{"formula": "FeNi3Rh", "sg": "P1", "xc": "r²SCAN", "resistivity times mean free path along worst axis [×10⁻¹⁶ Ω m²]": 12.4, "spin polarisation of current [%]": 55}
{"formula": "PtAu2Sn4", "sg": "C2/m", "xc": "r²SCAN", "resistivity times mean free path along worst axis [×10⁻¹⁶ Ω m²]": 24.4}
{"formula": "Ti3Ta4W2", "sg": "P-1", "xc": "r²SCAN", "resistivity times mean free path along worst axis [×10⁻¹⁶ Ω m²]": 14.8, "spin polarisation of current [%]": 14}
{"formula": "La6PSe5", "sg": "C2/m", "xc": "r²SCAN+rVV10", "resistivity times mean free path along worst axis [×10⁻¹⁶ Ω m²]": 21.0}
{"formula": "SrPd2InGe", "sg": "P4/nmm", "xc": "r²SCAN", "resistivity times mean free path along worst axis [×10⁻¹⁶ Ω m²]": 21.7}
{"formula": "La2MgAg3Ga4", "sg": "P-4m2", "xc": "r²SCAN", "resistivity times mean free path along worst axis [×10⁻¹⁶ Ω m²]": 20.6}
{"formula": "Ta2NbSe4", "sg": "C2/m", "xc": "r²SCAN", "resistivity times mean free path along worst axis [×10⁻¹⁶ Ω m²]": 78.6}
{"formula": "RhSb", "sg": "P63/mmc", "xc": "r²SCAN", "resistivity times mean free path along worst axis [×10⁻¹⁶ Ω m²]": 14.8}